Simulation summary

Crystal; Symmetry; Functional; Result
MgRhNi2C; P4/mmm; PBEsol+DMFT; electronic specific heat coefficient C_el/T 9.890 mJ/(mol K²)
Sr2RhZn3Ge4; P-4m2; DFT (r2SCAN); "E_above_hull 82 meV atom⁻¹; atomization energy per atom 3.34 eV atom⁻¹; DOS at E_F 0.46 per eV per atom; bare linear specific-heat coefficient γ_b 10.7 mJ/(mol K²); density 6.39 g/cc"